First-principles data

With r2SCAN with independent particles and HSE06's gap, where absorption reaches 1 per μm, we obtain for AgZn2InTe4 in I-42m a photon energy at which absorption reaches 1 per μm of 1.73 eV.